Within r2SCAN, β-ThSiO<sub>4</sub> is found to have a net moment per formula unit of 0.00 μB.
Within r2SCAN, Ni7Sn (space group P-6m2) is found to have a net moment per formula unit of 3.75 μB.